First-principles data

Within DFT-r2SCAN, TiW₇ in Im3̄m is found to have a unit cell volume of 253.4 Å³ and a number of atoms in the cell of 16.